Simulation summary

Compound  Space group  Method  Result
ordered GeTe0.75Se0.25  R3m, rhombohedral  DFT-HSE06  computed smallest direct band-gap energy E_g,dir 0.48 eV; computed E_gap with SO coupling 0.42 eV; computed E_g^dir (with SOC) 0.45 eV
PbY2O4  Fd-3m, cubic  DFT-r2SCAN  computed smallest direct band-gap energy E_g,dir 3.47 eV; computed E_gap with SO coupling 2.89 eV